First-principles data

r2SCAN+U gives GaFe₃K₄O₈ [P2₁/c] (remark: the magnetic order is undecided) a net moment of 0.00 μB per formula unit.

r2SCAN+U+rVV10 predicts that CuNO₃ (copper(I) nitrate) [R-3c] has a net moment of 0.00 μB per formula unit.

HSEsol gives Cu₈Cr [I4/mmm] (remark: another spin order may be lower) a net moment of 4.46 μB per formula unit.

DFT-LDA predicts that TiVHf₂O₈ [C222] (remark: another spin order may be lower) has a net moment of 0.99 μB per formula unit.

DFT-LDA gives Y2FeAg [P4/mmm] a net moment of 0.00 μB per formula unit.

r²SCAN predicts that NbVBa₂O₆ [P4/mmm] (remark: another spin order may be lower) has a net moment of 1.79 μB per formula unit.

r2SCAN+rVV10 predicts that TiO₅Se [P2₁2₁2₁] has a net moment of 0.00 μB per formula unit.

r2SCAN+U gives LuCaO₂Cl [P2/m] a net moment of 0.00 μB per formula unit.

r2SCAN+rVV10 gives OsCl₅ (osmium pentachloride) [P-1] a net moment of 0.00 μB per formula unit.

r²SCAN gives CrTiSi₄ [F222] a net moment of 0.00 μB per formula unit.

r²SCAN predicts that CuNiCoAl [Pmmm] (remark: another spin order may be lower) has a net moment of 0.97 μB per formula unit.

r2SCAN+rVV10 predicts that GeS₂ (germanium(IV) sulfide) [C2/c] has a net moment of 0.00 μB per formula unit.

r²SCAN predicts that TcTlO₃ [Pm-3m] has a net moment of 0.00 μB per formula unit.

r2SCAN+U+rVV10 gives MoHg₃F₆ [C2/m] a net moment of 1.0 μB per formula unit.

r2SCAN+rVV10 gives Y3GaO6 [R-3] a net moment of 0.00 μB per formula unit.

r²SCAN predicts that MoSn2Se6 [C2/m] (remark: another spin order may be lower) has a net moment of 1.99 μB per formula unit.